DFT results

HSE06 gives the (10-1) surface of Na3SbO4 in P2/c (ending in O over O and Na3Sb, from the bulk band edges) a surface electron affinity of 2.14 eV.
When unstrained Bi2O3 (β, tetragonal, P-421c) is measured, the band gap is 2.58 eV. SCAN predicts that epsilon-bismuth oxide (biaxially strained by -3.6% in the (001) plane, cell otherwise fixed) has a computed direct gap E_g,dir of 2.132 eV.
r²SCAN + spin-orbit coupling gives Rb2CaVF6 in Fm-3m a μ_orb of V (spins ∥ c) of -0.025 Bohr magnetons and a m_orb(V) for M ∥ a of -0.025 Bohr magnetons.
PBEsol gives Hf2ZrMoO8 in P-42m (remark: doubtful) a hole eff. mass (directional harmonic avg.) of 1.340 m₀.